Computed values

Crystal & Space group & Method & DOS within ~0.2 eV of E$_F$ [states/eV per atom] \\
\hline
Ga4AlPSb4 & R3m & r2SCAN meta-GGA & 0.030 \\